Simulation summary

Q: What does PBEsol+DMFT give for WMo2IrO8 [P2/m]?
A: The electronic specific-heat coefficient γ is 30.19 mJ/(mol K²).

Task: estimate the DFT (r2SCAN) result for ZrNiBN [P4/nmm, #129].
Answer: energy above the ground-state hull 47 meV per atom, cohesive energy E$_c$ 6.46 eV/atom, density of states at the Fermi level 0.35 per eV per atom, Sommerfeld parameter γ from the bare DOS at E$_F$ 3.28 mJ/(mol K²) and crystal density 7.14 g/cm³

Task: estimate the DFT (r2SCAN) result for SrAu5Sb2 [Immm].
Answer: energy above the ground-state hull 65 meV per atom, cohesive energy E$_c$ 3.33 eV/atom, density of states at the Fermi level 0.33 per eV per atom, Sommerfeld parameter γ from the bare DOS at E$_F$ 6.16 mJ/(mol K²), crystal density 11.83 g/cm³ and formation energy E$_f$ calculated with spin–orbit coupling (SOC) -0.325 eV/atom

Q: What does DFT (r2SCAN) give for TiTaB$_4$ [P6/mmm, #191]?
A: The energy above the ground-state hull is 11 meV per atom, the cohesive energy E$_c$ is 7.16 eV/atom, the density of states at the Fermi level is 0.22 per eV per atom, the Sommerfeld parameter γ from the bare DOS at E$_F$ is 3.18 mJ/(mol K²), the crystal density is 8.56 g/cm³ and the formation energy E$_f$ calculated with spin–orbit coupling (SOC) is -0.928 eV/atom.

Q: What does DFT (r2SCAN) give for Pd$_9$CuSn$_2$ [P4/mmm, #123]?
A: The energy above the ground-state hull is 37 meV per atom, the cohesive energy E$_c$ is 4.27 eV/atom, the density of states at the Fermi level is 0.81 per eV per atom, the Sommerfeld parameter γ from the bare DOS at E$_F$ is 22.9 mJ/(mol K²), the crystal density is 11.3 g/cm³ and the formation energy E$_f$ calculated with spin–orbit coupling (SOC) is -0.324 eV/atom.

Q: What does DFT (r2SCAN) give for La$_3$Rh$_3$Si$_2$ [Pnma, #62]?
A: The energy above the ground-state hull is 3 meV per atom, the cohesive energy E$_c$ is 5.67 eV/atom, the density of states at the Fermi level is 0.56 per eV per atom, the Sommerfeld parameter γ from the bare DOS at E$_F$ is 10.64 mJ/(mol K²) and the crystal density is 7.46 g/cm³.

Task: estimate the DFT (r2SCAN) result for NpNi$_2$Ge$_2$ [I4/mmm, #139].
Answer: cohesive energy E$_c$ 4.86 eV/atom, density of states at the Fermi level 0.73 per eV per atom, Sommerfeld parameter γ from the bare DOS at E$_F$ 8.55 mJ/(mol K²), crystal density 10.28 g/cm³ and formation energy E$_f$ calculated with spin–orbit coupling (SOC) -0.557 eV/atom

Q: What does r²SCAN+rVV10 give for RuPdSb$_6$ [C2/m, #12]?
A: The energy above the ground-state hull is 0.0 meV per atom, the cohesive energy E$_c$ is 3.77 eV/atom, the density of states at the Fermi level is 0.014 per eV per atom, the Sommerfeld parameter γ from the bare DOS at E$_F$ is 0.24 mJ/(mol K²), the crystal density is 7.67 g/cm³ and the formation energy E$_f$ calculated with spin–orbit coupling (SOC) is -0.273 eV/atom.

Q: What does PBEsol+DMFT give for W$_5$Co [Cmmm, #65] (-2.25% uniaxial strain along [100])?
A: The electronic specific-heat coefficient γ is 36.870 mJ/(mol K²).

Q: What does DFT (r2SCAN) give for YHf$_2$Co$_9$ [R$\bar{3}$m, #166]?
A: The energy above the ground-state hull is 30 meV per atom, the cohesive energy E$_c$ is 5.12 eV/atom, the density of states at the Fermi level is 1.09 per eV per atom, the Sommerfeld parameter γ from the bare DOS at E$_F$ is 30.7 mJ/(mol K²), the crystal density is 9.96 g/cm³ and the formation energy E$_f$ calculated with spin–orbit coupling (SOC) is -0.178 eV/atom.

Task: estimate the r²SCAN+rVV10 result for amorphous Ta70Ti30 oxide (remark: a learned potential made the glass).
Answer: phonon entropy S$_{ph}$ (T = 300 K) 2.33 k_B per atom and zero-point energy 72.7 meV per atom

Q: What does DFT (r2SCAN) give for CuSn2 [Fm-3m]?
A: The energy above the ground-state hull is 92 meV per atom, the cohesive energy E$_c$ is 3.38 eV/atom, the density of states at the Fermi level is 0.36 per eV per atom, the Sommerfeld parameter γ from the bare DOS at E$_F$ is 2.55 mJ/(mol K²), the crystal density is 7.53 g/cm³ and the formation energy E$_f$ calculated with spin–orbit coupling (SOC) is 0.096 eV/atom.